DFT results

Ga(IO3)3 [No. 173] was studied in HSE06+D3, where its cell volume V equals 369.5 Å³, its number of atoms in the cell equals 26 and its volume per atom equals 14.21 Å³.